Calculated properties

| formula | space group | method | result |
|---|---|---|---|
| Pd3Br2Cl4 | P-1 | r2SCAN+rVV10 | conventional cell volume (18 atoms) 426.6 Å³ |
| SnGeC12 | R3m | DFT-PBEsol | conventional cell volume (hexagonal axes) 323.5 Å³; number of formula units Z 3 |
| mercury indium selenide | I-4 | r2SCAN+rVV10 | conventional cell volume (Z = 2) 399.7 Å³; volume per atom 28.55 Å³ |
| Ru2MoSi | P4/mmm | MS-PBEl | conventional cell volume 53.61 Å³; number of atoms in the cell 4; volume per atom 13.40 Å³ |
| GaAl3Zr4Hf8 | Fmm2 | DFT-r2SCAN | conventional cell volume 1330 Å³; number of atoms in the cell 64; volume per atom 20.78 Å³ |
| AlGa4P5 | R3m | PET-OMAD-S (machine-learned potential) | conventional cell volume (hexagonal axes) 605.4 Å³; number of formula units Z 3; volume per atom 20.18 Å³ |
| Al6La4O15 | C2/c | DFT-HSE06 | conventional cell volume (100 atoms) 1356 Å³ |
| Mg2Sr3BaAs3P | Cm | mBEEF | conventional cell volume (20 atoms) 589.5 Å³ |
| RuNb2 | P-3m1 | MACE-MPA-0 (machine-learned potential) | conventional cell volume (6 atoms) 99.55 Å³ |
| L21 AlPd2Sc | - | DFT-r2SCAN | conventional cell volume 255.2 Å³; number of formula units Z 4 |
| Ga4Sb3P | P-43m | optB88-vdW | conventional cell volume (8 atoms) 223.7 Å³ |
| Ag2YO4 | C2/c | DFT-r2SCAN | conventional cell volume (28 atoms) 352.0 Å³ |
| ruthenium monosilicide | P6_3/mmc | PET-OMat-S (machine-learned potential) | conventional cell volume 57.33 Å³; number of formula units Z 2 |
| Zr5S4Se6 | P3m1 | r2SCAN+D3(BJ) | conventional cell volume 365.8 Å³; number of formula units Z 1 |
| vacancy-ordered double perovskite cesium platinum iodide | - | DFT-PBEsol | conventional cell volume (36 atoms) 1437 Å³ |
| Ti3Lu4O12 | R-3 | DFT-PBEsol | conventional cell volume (hexagonal axes, 57 atoms) 624.9 Å³ |